Task: estimate the r2SCAN + spin-orbit coupling result for WP4O13 (P-1, #2).
Answer: valence spin splitting 0.00 meV, valence spin splitting coefficient α 0.00 eV Å, conduction spin splitting 0.00 meV and conduction spin splitting coefficient α 0.00 eV Å

Q: What does r2SCAN + spin-orbit coupling give for LaSiP3 (Pna2_1, #33)?
A: The valence spin splitting is 1 meV and the conduction spin splitting is 1 meV.